Computed values

- CoCuRb2Cl6 (space group C2/m, no. 12): r2SCAN+U shifted to the HSE06 gap refractive index in the long-wavelength limit 1.96, optical permittivity ε_opt 3.86, index of refraction at 589 nm 2.23, Δn (long-wavelength limit) 0.197, birefringence Δn at 589 nm 0.393, photon energy at which the direct absorption coefficient reaches 1 μm⁻¹ 2.38 eV
- ZrLa2Se5 (space group Pnma, no. 62): r2SCAN+rVV10 shifted to the HSE06 gap refractive index in the long-wavelength limit 3.05, optical permittivity ε_opt 9.33, index of refraction at 589 nm 3.63, Δn (long-wavelength limit) 0.138, birefringence Δn at 589 nm 0.404, photon energy at which the direct absorption coefficient reaches 1 μm⁻¹ 1.85 eV
- CmO(OH) (space group P21/m, no. 11): r2SCAN shifted to the HSE06 gap refractive index in the long-wavelength limit 1.96, optical permittivity ε_opt 3.84, index of refraction at 589 nm 2.00, Δn (long-wavelength limit) 0.050, birefringence Δn at 589 nm 0.056, Abbe no. 38
- TmErH2I4 (space group P-6m2, no. 187): r2SCAN+rVV10 shifted to the HSE06 gap refractive index in the long-wavelength limit 2.32, optical permittivity ε_opt 5.37, index of refraction at 589 nm 2.42, Δn (long-wavelength limit) 0.025, birefringence Δn at 589 nm 0.039, Abbe no. 18
- V2K2O5 (space group C2/m, no. 12): r2SCAN+U shifted to the HSE06 gap refractive index in the long-wavelength limit 1.89, optical permittivity ε_opt 3.59, index of refraction at 589 nm 1.95, Δn (long-wavelength limit) 0.101, birefringence Δn at 589 nm 0.078, Abbe no. 19
- Tl3Tm3US8 (space group R-3m): r2SCAN+rVV10 shifted to the HSE06 gap refractive index in the long-wavelength limit 2.39, optical permittivity ε_opt 5.73, index of refraction at 589 nm 2.65, Δn (long-wavelength limit) 0.012, birefringence Δn at 589 nm 0.261, photon energy at which the direct absorption coefficient reaches 1 μm⁻¹ 2.10 eV
- Ta3Bi7O18 (space group P1, no. 1): r2SCAN shifted to the HSE06 gap with spin–orbit coupling refractive index in the long-wavelength limit 2.37, optical permittivity ε_opt 5.62, index of refraction at 589 nm 2.48, Δn (long-wavelength limit) 0.067, birefringence Δn at 589 nm 0.073, Abbe no. 17
- MgSr2P2 (space group Ibam, no. 72): r2SCAN+rVV10 shifted to the HSE06 gap refractive index in the long-wavelength limit 2.63, optical permittivity ε_opt 6.92, index of refraction at 589 nm 3.01, Δn (long-wavelength limit) 0.069, birefringence Δn at 589 nm 0.246, photon energy at which the direct absorption coefficient reaches 1 μm⁻¹ 2.02 eV
- Pb2CrO5 (space group C2/m): r2SCAN shifted to the HSE06 gap refractive index in the long-wavelength limit 2.28, optical permittivity ε_opt 5.19, index of refraction at 589 nm 2.41, Δn (long-wavelength limit) 0.100, birefringence Δn at 589 nm 0.133, Abbe no. 11 [expt.: refractive index 2.65 (phoenicochroite, at 589 nm, greatest principal value)]
- In2AgLiTe4 (space group I-42m, no. 121): r2SCAN+rVV10 shifted to the HSE06 gap refractive index in the long-wavelength limit 2.77, optical permittivity ε_opt 7.65, index of refraction at 589 nm 3.19, Δn (long-wavelength limit) 0.065, birefringence Δn at 589 nm 0.066, photon energy at which the direct absorption coefficient reaches 1 μm⁻¹ 1.35 eV
- N2BrCl (space group C2/c): r2SCAN+rVV10 shifted to the HSE06 gap refractive index in the long-wavelength limit 1.85, optical permittivity ε_opt 3.41, index of refraction at 589 nm 1.93, Δn (long-wavelength limit) 0.709, birefringence Δn at 589 nm 0.838, Abbe no. 14
- RbHIF7 (space group P-1): r2SCAN shifted to the HSE06 gap with spin–orbit coupling refractive index in the long-wavelength limit 1.56, optical permittivity ε_opt 2.42, index of refraction at 589 nm 1.57, Δn (long-wavelength limit) 0.082, birefringence Δn at 589 nm 0.086, Abbe no. 43